## stibnite-type Bi2S3, Bi_i center, in the growth that favours it most
r²SCAN+rVV10 with HSE06 band edges results
charge-state +3 formation energy (EF at the VB maximum): -1.97 eV
charge-state +2 formation energy (EF at the VB maximum): -0.36 eV
charge-state +1 formation energy (EF at the VB maximum): 0.72 eV

## K2CaPbBr6 (R3)
DFT-PBEsol results
min. optical phonon freq. at Γ (imag. as negative): 38.58 cm⁻¹
mean high-frequency relative permittivity: 3.422
zero-frequency electronic refractive index (directional average): 1.850
signed birefringence (nε − nω): -0.005

## monoclinic MoO2(010) on a CaHI(001) substrate
r²SCAN+rVV10 results
remark: this method failed a lab check: work of separation
work of separation: 0.177 J/m^2

## Sc2RhCu (Pmma)
DFT-r2SCAN results
ε″ (interband, 0.5 eV): 63
ε″ (interband, 0.75 eV): 36
ε″ (interband, 1 eV): 31
ε″ (interband, 1.25 eV): 26
ε″ (interband, 1.5 eV): 17
ε″ (interband, 2 eV): 8.6

## Ge4SnC3 (P3m1)
GFN1-xTB (tight binding) results
min. optical phonon freq. at Γ (imag. as negative): 32.99 cm⁻¹

## In3P2Sb (I4/mmm), at 1 GPa
HISS results
calculated Eg: 0.00 eV

## LaMnNP (P4/nmm), +3% biaxial strain in the (001) plane, other dimensions held
DFT-r2SCAN results
magnetic moment: 0.47 μ_B/atom

## Mo2C(010) on an Al(110) substrate
r²SCAN+rVV10 results
work of separation: 3.77 J/m^2
d_min (film–substrate): 1.96 angstrom
CPD: 0.24 eV

## Ga2TiS5 (Cm)
r²SCAN+rVV10 results
crystallographic density Dx: 3.42 g/cm³
E_compound − E_competing phases: 52 meV per atom
E_coh per atom: 4.32 eV/atom
N(EF): 0.04 per eV per atom

## V2O5 (Pnnm)
DFT-r2SCAN results
mean specific surface energy of the Wulff polyhedron: 0.29 J/m^2
area fraction of the dominant facet family in the Wulff shape: 60 %
flatness of the Wulff polyhedron: 1.61
degree of elongation of the equilibrium particle shape: 1.44
sphericity of the Wulff shape: 0.80
energy of formation of a 5 nm nanocrystal: -2.431 eV/atom

## Ag3TaSe2S2 (Cmm2)
r²SCAN+rVV10 results
average on-site harmonic force constant for silver: 68 N/m
average on-site harmonic force constant for tantalum: 351 N/m
average on-site harmonic force constant for selenium: 137 N/m
average on-site harmonic force constant for sulfur: 155 N/m

## Mn2VO3(PO4) (Cm)
r²SCAN+U results
E_hull: 0.0 meV per atom
crystallographic density Dx: 3.81 g/cm³

## ZrTa3C4 (Pm-3m)
DFT-r2SCAN results
density of states at the Fermi level: 0.28 per eV per atom

## K2Pd3Tl (R-3m)
DFT-r2SCAN results
average Bader volume of K: 18.2 Å^3
average Bader volume of Pd: 23.8 Å^3
average Bader volume of Tl: 24.5 Å^3

## Cs3Tl2I3Br2 (I4/mmm)
r²SCAN+rVV10 results
electron eff. mass (ab plane): 0.51 m0
electron m* (∥ c): 0.47 m0

## Zr2FeP2 (C2/m)
DFT-r2SCAN results
closest Fe–P contact distance: 2.25 angstrom
closest Zr–Fe contact distance: 2.62 angstrom
closest Zr–P contact distance: 2.64 angstrom